DFT results

anatase (titanium dioxide), H interstitial, in the growth regime where the defect forms most readily by r²SCAN with HSE06 band edges -> ΔH_f (E_F = E_VBM + E_g/2) -0.47 eV
tetragonal Ru8Pt (I4/mmm) by r2SCAN -> incompressibility 325 GPa